Compound; Symmetry; Theory; Perceptual lightness L*; CIELAB a*; b* value; C* value in CIELAB color space
Sc₆Ir₂In; #71; r²SCAN; 76; 1; 4; 4
ScNi3Zn2; P6/mmm; r²SCAN; 80; 7; 5; 9